Simulation summary

Crystal, Symmetry, Theory, Remark, Result
monoclinic Fe2VO4, No. 12, r2SCAN+U, -, total spin moment per formula unit 7.0 μB
cubic PbFeO3, No. 221, HSE, -, net magnetisation per formula unit 4.02 Bohr magnetons
BiRu2O6, P-31m, r²SCAN, -, net magnetic moment 0.00 μB per formula unit
NaCdNi2F7, Imma, r²SCAN, -, total spin moment per formula unit 0.00 μB
triclinic TiNb4Te2S6, No. 2, r²SCAN, the magnetic order is undecided, total magnetic moment per formula unit 0.83 μB
trigonal MnFe2Ni9, No. 164, r²SCAN, -, total magnetic moment per formula unit 16.28 μB
monoclinic NbVS6, No. 6, r2SCAN+rVV10, -, magnetic moment 0.00 μB per formula unit
orthorhombic RhCo3, No. 44, HSE, another spin order may be lower, net moment per formula unit 6.75 μB
FeOCl, Cm, r2SCAN+U, the magnetic order is undecided, total magnetization 1.00 μB per formula unit
rhombohedral LaPdO3, No. 148, r²SCAN, the magnetic order is undecided, total magnetic moment 1.0 μB per formula unit
orthorhombic BaSr2MnS4, No. 63, r2SCAN+rVV10, -, magnetic moment per formula unit 0.00 μB
rhombohedral Fe21Pd7N6, No. 148, r²SCAN, -, total spin moment 61.73 μB per formula unit
rhombohedral Cu3TaSe3S, No. 160, HSE, -, magnetic moment 0.00 μB/formula unit
tetragonal CsFeF4, No. 123, r2SCAN+U, -, magnetic moment 0.00 μB per formula unit
monoclinic CuFe3O5F, No. 7, r²SCAN, -, total spin moment 0.00 μB per formula unit
CoFeAlO4, Imma, r2SCAN+U, -, net moment per formula unit 8.00 μB